compound, symmetry, case, method, median free path of the heat carriers [nm], κ-weighted median phonon speed [km/s], median phonon scattering time for heat-carrying modes [ps]
NaLiNb2Se4, P-3m1, at 600 kelvin, r2SCAN, 12, 2.4, 5.5
Cu3PSe3S, Cm, at 300 kelvin, r2SCAN, 110, 2.4, 38
BaZn2Si2O7, Cmcm, at 600 kelvin, r2SCAN, 12, 2.3, 4.5
2H-LaBr2, P63/mmc, at 600 K, r²SCAN+rVV10, 16, 1.7, 7.3
Na2CaP4O12, P4/nbm, at 600 kelvin, r2SCAN, 2.9, 2.8, 1.2
ZnSeO4, Cmcm, at 600 K, r2SCAN, 5.5, 2.5, 1.9
GaAlN2, I-42d, at 600 K, r2SCAN, 150, 4.9, 28
Ba2V(BO3)2, C2/m, at 600 K, r²SCAN+U, 4.1, 2.4, 1.5
La6MgGe2S14, P3, at 300 kelvin, r2SCAN, 55, 2.6, 18
CrSnSe3, P2_1/m, at 600 kelvin, r²SCAN+rVV10, 29, 2.1, 11
YAl2N3, Cmc21, at 300 K, r2SCAN, 150, 4.0, 33
La2MgPtO6, R-3, at 300 kelvin, r2SCAN, 1.9, 2.2, 1.1